First-principles data

r2SCAN meta-GGA predicts that Cu1 F4 Pb1 [I4/mcm] has a volume of the unit cell of 352.8 Å³ and a number of formula units Z of 4.
DFT (PBEsol) gives Al1 Au1 Ti1 Zn1 [P2/m] a cell volume (Z = 1) of 61.37 Å³ and a volume per atom of 15.34 Å³.
PET-OMAD-S (machine-learned potential) predicts that Nb1 O4 Ti1 [Cmmm] has a unit cell volume of 131.9 Å³ and a number of atoms in the cell of 12.
r2SCAN meta-GGA predicts that Cu2 Ni2 Ti1 [I4/mmm] has a volume of the conventional unit cell of 120.5 Å³ and a number of atoms in the cell of 10.
HSEsol predicts that F6 Sn1 Zr1 [Fm-3m] has a unit cell volume (Z = 4) of 675.5 Å³ and a volume per atom of 21.11 Å³.
DFT (PBE) predicts that rocksalt ScN has a cell volume of 92.23 Å³ and a number of atoms in the cell of 8.
r2SCAN meta-GGA predicts that TaFeCoPb [F-43m] has a cell volume (Z = 4) of 240.6 Å³.
mBEEF gives Cu2STe [R3m] a cell volume V (hexagonal axes) of 247.5 Å³ and a number of formula units Z of 3.
PBE+D3(BJ) gives CuAl2S4 [R3m] a cell volume V (hexagonal axes, 21 atoms) of 385.6 Å³.
r2SCAN+rVV10 predicts that Br6 In2 Np1 Tl1 [R3] has a unit cell volume (hexagonal axes) of 1070 Å³, a number of atoms in the cell of 30 and a volume per atom of 35.68 Å³.
DFT-LDA predicts that Ir1 Sr2 Zn1 [Amm2] has a cell volume of 201.5 Å³ and a number of atoms in the cell of 8.
DFT-LDA gives willemite-II Si3N4 [I-43d] a unit cell volume of 264.7 Å³, a number of atoms in the cell of 28 and a volume per atom of 9.455 Å³.
HSE06 hybrid DFT gives Hf5Te [C2/m] a unit cell volume (Z = 2) of 268.7 Å³.
DFT (PBEsol) predicts that Ga1 In2 P2 Sb1 [P1] has a unit cell volume of 157.1 Å³ and a number of atoms in the cell of 6.
PET-OMat-S (machine-learned potential) gives In3SiCN3 [Pm] a unit cell volume of 114.5 Å³ and a number of formula units Z of 1.
MACE-MPA-0 (machine-learned potential) predicts that Au2 Ca1 Sn7 [I4/mmm] has a volume of the conventional unit cell of 536.9 Å³, a number of atoms in the cell of 20 and a volume per atom of 26.84 Å³.